- Ba$_2$BiTaO$_6$ in C2/m, no. 12: MACE-MPA-0 (machine-learned potential) unit cell volume 326.3 Å³, number of atoms in the cell 20
- Ta$_6$AgSn in Pm$\bar{3}$, no. 200: DFT-r2SCAN volume of the conventional unit cell 145.2 Å³, number of atoms in the cell 8
- ordered Sr$_2$Hf$_{0.5}$Zr$_{0.5}$SnO$_6$ in I4/m, no. 87: MACE-MPA-0+D3(BJ) (machine-learned potential) cell volume V (40 atoms) 547.5 Å³
- In$_3$AlN$_4$ in P3m1, no. 156: DFT-PBEsol volume of the conventional unit cell 113.7 Å³, number of formula units Z 1
- PdPtAg$_2$O$_4$ in P2/m, no. 10: MACE-MPA-0 (machine-learned potential) conventional cell volume 112.9 Å³, number of atoms in the cell 8
- LiBaSb in P6$_3$/mmc, no. 194: DFT-r2SCAN cell volume V 192.8 Å³, number of formula units Z 2, volume per atom 32.14 Å³
- Mn$_4$NiCu$_5$ in P3m1, no. 156: DFT-PBEsol (remark: not the ground state; doubtful) unit cell volume (Z = 1) 109.4 Å³
- MgAl$_2$O$_4$ in Imma, no. 74: DFT-r2SCAN unit cell volume 259.6 Å³, number of formula units Z 4
- UON in R-3m: DFT-PBEsol volume of the unit cell (hexagonal axes, 18 atoms) 220.3 Å³
- PbTe in P63/mmc: rSCAN unit-cell volume 172.9 Å³, number of formula units Z 2
- LuMg2TaN4 in C2/c: DFT-r2SCAN volume of the conventional unit cell 715.5 Å³, number of formula units Z 8
- Sb$_3$AsO$_4$F$_4$ in P1, no. 1: HSE06+D3(BJ) (remark: doubtful: it relaxed to a cell whose proportions differ from the given one's by over 8%) cell volume V (Z = 1) 201.7 Å³, volume per atom 16.81 Å³